Computed values

IrScRa2O6 (Fm-3m, No. 225) by DFT (r2SCAN) => mean spins with what they induce (Ir) 1.99 μB
Co2PbTlCl8 (R-3, No. 148) by DFT (r2SCAN) => mean spins with what they induce (Co) 3.49 μB
Ga3PdCo2 (P4/mmm, No. 123) by DFT (r2SCAN) => mean spins with what they induce (Co) 0.80 μB
WRb2F7 (C2/c, No. 15) by r2SCAN+U => mean spins with what they induce (W) 1 μB
CoLi2GeO4 (Pc, No. 7) by r2SCAN+U => mean spins with what they induce (Co) 3 μB
iron(II) niobate (FeNb2O6) (P42/mnm, No. 136) by r2SCAN+U => mean spins with what they induce (Fe) 4 μB
VHfF6 (C2/m, No. 12) by r2SCAN+U => mean spins with what they induce (V) 3 μB
FeRb2F4 (I4/mmm, No. 139) by r2SCAN+U => mean spins with what they induce (Fe) 4 μB
NbRb2Cl4F2 (C2/m, No. 12) by r2SCAN+rVV10 => mean spins with what they induce (Nb) 1 μB
CuRh4Ni (P4/mmm, No. 123) by DFT (r2SCAN) => mean spins with what they induce (Ni) 0.88 μB
Ba2CuB2O6 (C2/m, No. 12) by r2SCAN+U => mean spins with what they induce (Cu) 1 μB
VMg2F6 (P42/mnm, No. 136) by r2SCAN+U => mean spins with what they induce (V) 3 μB
BaV(SO4)2 (R-3) by r2SCAN+U => mean spins with what they induce (V) 3 μB
FePbF5 (C2/c, No. 15) by r2SCAN+U => mean spins with what they induce (Fe) 5 μB
CoNiMg14O16 (P4/mmm, No. 123) by DFT (r2SCAN) => mean spins with what they induce (Ni) 1.93 μB, mean spins with what they induce (Co) 2.94 μB
Gd6SeO12 (R-3) by DFT (r2SCAN) => mean spins with what they induce (Gd) 7 μB
MnRb2H6 (Fm-3m, No. 225) by DFT (r2SCAN) => mean spins with what they induce (Mn) 3 μB